Simulation summary

cubic Ni21Mg2B6 (111) surface (space group Fm-3m) by DFT (r2SCAN) (remark: on the first side of (111), with the saddle 0.07 eV below the gas) => barrier to splitting gaseous H2O in r2SCAN 0.00 eV